DFT results

r2SCAN meta-GGA run on SrLa₂Au₆ in P6/mmm finished: distance to the convex hull = 12 meV per atom, cohesion energy = 4.20 eV/atom, total density of states (TDOS) at E_F = 0.60 per eV per atom, Sommerfeld constant without mass enhancement = 12.78 mJ/(mol K²), D_calc = 11.63 g/cm3, spin-orbit-corrected formation energy per atom = -0.849 eV/atom